Calculated properties

## GeSb2Se4 [R3m]
r2SCAN+rVV10 results
remark: may be too low, without LO-TO splitting
max. phonon frequency: 217 cm⁻¹

## Mo2Ni11PdZn2 [I4/mmm]
r²SCAN results
crystal density: 9.616 g cm⁻³
average nearest-neighbor distance ⟨dNN⟩: 2.512 Å
lattice parameter along the a axis: 5.154 Å
c-axis lattice parameter: 13.97 Å
average distance d_avg from Pd to the 12 nearest atoms: 2.568 Å
average distance d_avg from Ni to the 12 nearest atoms: 2.540 Å